{"formula": "Tb3Cu4Sn4", "sg": "Immm", "xc": "DFT (r2SCAN)", "partial DOS of Tb 5d states at EF per eV and Tb atom": 0.33, "partial DOS of Cu 3d states at EF per eV and Cu atom": 0.063, "partial DOS of Sn 5s states at EF per eV and Sn atom": 0.011, "partial DOS of Sn 5p states at EF per eV and Sn atom": 0.17}
{"formula": "Ni₁₅Zn₄Sb", "sg": "P4/mmm, #123", "xc": "DFT (r2SCAN)", "net magnetic moment μ [μB/atom]": 0.00}
{"formula": "Y₂CmN₃", "sg": "P-3m1, #164", "xc": "DFT (r2SCAN)", "DOS at the Fermi level [per eV per atom]": 0.036}
{"formula": "Cu₂HfSe₃", "sg": "C2/m, #12", "xc": "DFT (r2SCAN)", "hole effective mass along the b axis [m_0]": 0.36, "hole effective mass mh* at 16° from the (001) normal [m_0]": 3.8, "mh* (16° from a) [m_0]": 10}
{"formula": "CuAsO₃", "sg": "R-3, #148", "case": "free holes", "xc": "r2SCAN+SOC", "remark": "The undoped crystal's own electrons and holes change the coefficient by 10 μV/K or more up to 10²¹ per cm³ at 300 K, up to 10²¹ at 600 K and up to 10²¹ at 900 K, and the second set's often at heavier doping and lower temperature too. Those values, of which some even have their sign reversed, hang on the overlap, and on giving electrons and holes the same relaxation time. r2SCAN can close a real gap. HSE06 gives these bands a gap of 0.80 eV; The holes are so heavy that they may hop rather than move in bands, which the calculation assumes", "highest power factor normalised by the relaxation time at 300 K [×10¹⁰ W/(m K² s)]": 0.46}
{"formula": "Cs₃Ag₂ScF₉", "sg": "P-3m1, #164", "xc": "DFT (r2SCAN)", "partial DOS of Ag 4d states at EF per eV and Ag atom": 0.94, "partial DOS of Sc 3d states at EF per eV and Sc atom": 0.022, "partial DOS of F 2p states at EF per eV and F atom": 0.12}
{"formula": "Cu₃Ge (001) [Pmmn]/TiN (100) [Fm-3m]", "xc": "r2SCAN+rVV10", "work of separation (WoS) [J/m2]": 1.58, "shortest nearest-neighbor distance across the interface [Å]": 2.03, "work function difference (Cu₃Ge minus TiN) [eV]": 1.68}
{"formula": "TiMnCoGe", "sg": "F-43m", "xc": "DFT (r2SCAN)", "vibrational contribution to the free energy at 50 K [meV atom⁻¹]": 45, "vibrational contribution to the free energy at 100 K [meV atom⁻¹]": 44, "vibrational contribution to the free energy at 200 K [meV atom⁻¹]": 33, "vibrational contribution to the free energy at 298 K [meV atom⁻¹]": 13, "vibrational contribution to the free energy at 600 K [meV atom⁻¹]": -89, "vibrational contribution to the free energy at 1000 K [meV atom⁻¹]": -283}
{"formula": "Sc₂SiGeO₇", "sg": "Imma, #74", "xc": "OFR2", "strong-absorption edge at α = 10 × 10⁴ cm⁻¹ [eV]": 4.735, "589 nm reflectivity [%]": 14.05, "real refractive index (589 nm)": 2.199, "optical extinction coefficient at a wavelength of 589 nm": 0.000, "real refractive index (193 nm)": 2.409, "optical extinction coefficient at a wavelength of 193 nm": 1.123}
{"formula": "MoNF₃", "sg": "P-1, #2", "xc": "r2SCAN+rVV10", "shear modulus [GPa]": 12.8, "E-modulus [GPa]": 31.8, "Poisson's ratio ν": 0.24, "crystal density [g/cc]": 3.76, "inverse volume compressibility [GPa]": 15.4, "universal anisotropic index": 2.9}
{"formula": "ordered Hf₃.₅Zr₀.₅CN", "sg": "Pmm2, #25", "xc": "DFT-PBEsol", "DOS near EF (about ±0.4 eV) [states/eV per atom]": 0.513}
{"formula": "VW₄Cr", "sg": "P4/mmm, #123", "xc": "DFT (r2SCAN)", "NN W–Cr separation [Å]": 2.64, "NN V–W separation [Å]": 2.67}
{"formula": "InGa₂PaCl₈", "sg": "P2/m, #10", "xc": "r2SCAN+rVV10", "Nv at 300 K [per cm³]": 6.5e+20, "E(VB) − E(VB−1) [eV]": 0.16}
{"formula": "WRh₃As₅", "sg": "P2₁/c, #14", "xc": "r2SCAN+rVV10", "E_form [eV/atom]": -0.39}
{"formula": "KWF6", "sg": "Immm", "xc": "hybrid DFT (HSE06)", "computed Eg^dir [eV]": 2.05}
{"formula": "Ba₂ZnBi₂ (010) [Ibam] covered by Au (111) [Fm-3m]", "xc": "r2SCAN+rVV10 with HSE06 band edges", "remark": "this method failed a lab check: a barrier's change between two metals on one substrate", "n-type SBH [eV]": 0.222, "p-type SBH [eV]": -0.191}
{"formula": "TiAlO₃", "sg": "R-3, #148", "case": "(0001) biaxial strain, ε∥ = +1%, ε⊥ = 0", "xc": "PBEsol+DMFT", "largest screened d-shell local moment in the paramagnetic phase [μB]": 0.652, "max. instantaneous d moment [μB]": 1.357, "quasiparticle mass enhancement": 2.277}
{"formula": "Ba₃NiSn₂O₉", "sg": "P-3m1, #164", "xc": "hybrid DFT (HSE06)", "computed bandgap [eV]": 0.15}
{"formula": "KOs₂O₆", "sg": "Fd-3m, #227", "xc": "DFT (r2SCAN)", "crystal density [g/cc]": 6.67}
{"formula": "B2 PdAl", "sg": "Pm-3m", "case": "+1.2% biaxial strain in the (001) plane", "xc": "DFT-PBEsol", "remark": "doubtful: the k-mesh, or the interpolation on it, may be too coarse", "lowest optical phonon frequency at Γ (imaginary shown as negative) [cm⁻¹]": 232.2}
{"formula": "MgCdZn4Se2Te4", "sg": "C222", "xc": "hybrid DFT (HSE06)", "average distance from Mg to its 4 nearest neighbors [Å]": 2.760}
{"formula": "SrAuIn4", "sg": "Cmcm", "xc": "DFT (r2SCAN)", "absorptive part of the interband relative permittivity at 3 eV": 11, "absorptive part of the interband relative permittivity at 5 eV": 3.0}
{"formula": "Y2PtAl8", "sg": "P4/mmm", "xc": "DFT (r2SCAN)", "bulk elastic modulus [GPa]": 94}
{"formula": "Ca3PtIn3Sn2", "sg": "P-62m", "xc": "DFT (r2SCAN)", "cell volume per atom [A^3/atom]": 25.2}
{"formula": "CsYbBr₃", "sg": "Pm-3m, #221", "case": "free holes", "xc": "HSE06+SOC", "remark": "The holes are so heavy that they may hop rather than move in bands, which the calculation assumes", "thermoelectric power at 300 K and a carrier density of 1e+18 cm⁻³ [μV/K]": 831, "thermoelectric power at 300 K and a carrier density of 1e+19 cm⁻³ [μV/K]": 633, "thermoelectric power at 300 K and a carrier density of 1e+20 cm⁻³ [μV/K]": 435, "thermoelectric power at 300 K and a carrier density of 1e+21 cm⁻³ [μV/K]": 239}
{"formula": "LaAgZnAs2", "sg": "P3m1", "xc": "r2SCAN+rVV10", "crystal density [g/cc]": 6.82, "E_hull (compound itself excluded from the hull) [meV atom⁻¹]": 28, "cohesive energy [eV/atom]": 3.84}
{"formula": "RbCo₂CrCl₈", "sg": "R-3, #148", "xc": "r2SCAN+U+rVV10", "net magnetic moment μ [μB/atom]": 0.25}
{"formula": "CeYBr₆", "sg": "C2/m, #12", "xc": "r2SCAN+rVV10", "NN Y–Br separation [Å]": 2.78, "NN Ce–Br separation [Å]": 2.89}
{"formula": "Ag₂SnCl₆", "sg": "R-3, #148", "xc": "r2SCAN+rVV10", "isochoric specific heat capacity (298 K) [kJ/(kg K)]": 0.388}
{"formula": "Ca₂PtGe₂", "sg": "C2/m, #12", "xc": "DFT (r2SCAN)", "N(EF) with SOC [per eV per atom]": 0.32}
{"formula": "MoCo₂Zn", "sg": "P4/mmm, #123", "xc": "DFT (r2SCAN)", "reflectance (λ = 450 nm) [%]": 55, "reflectance (λ = 550 nm) [%]": 57, "reflectance (λ = 633 nm) [%]": 58, "reflectance (λ = 650 nm) [%]": 57}
{"formula": "LiGeSbF₆", "sg": "P3, #143", "xc": "r2SCAN+rVV10", "electric field gradient Vzz at Li [×10²¹ V/m²]": 0.01, "EFG asymmetry parameter η at the Li site": 0.00, "absolute value of eQV_zz/h at the lithium nucleus [MHz]": 0.0098, "highest Li NQR frequency [MHz]": 0.0049, "electric field gradient Vzz at Ge [×10²¹ V/m²]": -17.2, "EFG asymmetry parameter η at the Ge site": 0.00}